Computed values

[r2SCAN+D4] PtTeSe in P3m1, trigonal: volume of the conventional unit cell = 68.43 Å³, number of formula units Z = 1
[PBE] Rh₃ScLa₂ in R-3m, rhombohedral: volume of the conventional unit cell (hexagonal axes) = 373.9 Å³, number of atoms in the cell = 18
[r2SCAN] Sc2Se3 in Pnma: volume of the conventional unit cell (20 atoms) = 432.1 Å³, volume per atom = 21.60 Å³
[r2SCAN] AgAsOSe in P2₁, monoclinic: unit cell volume = 338.1 Å³, number of formula units Z = 4